Simulation summary

r2SCAN predicts that cubic PtZn4 [Im-3m, cubic] has an E_above_hull of 70 meV per atom, a cohesive energy per atom of 2.61 eV/atom, a DOS at EF of 0.11 per eV per atom, an unrenormalised electronic heat capacity coefficient of 1.30 mJ/(mol K²), a ρ_calc of 8.11 g/cc and a formation energy with SOC of -0.297 eV/atom.